Ca2Mg(BO3)2 (R-3m) by r²SCAN => unit cell volume (hexagonal axes) 347.8 Å³, number of atoms in the cell 33
Pb₂SnSiO₈ (Immm, #71) by DFT-LDA => unit cell volume 284.3 Å³, number of formula units Z 2
GaBa₂Te (Cmcm, #63) by r2SCAN+rVV10 => unit cell volume 644.2 Å³, number of atoms in the cell 16
MnB₄O₆N (I4̄m2, #119) by r²SCAN => unit cell volume (Z = 2) 191.0 Å³, volume per atom 7.960 Å³